Calculated properties

r2SCAN+rVV10 predicts that RhSeF (P3m1, trigonal) has an electron mass (in the ab plane) of 1.1 m_e and an electron mass (along c) of 1.3 m_e.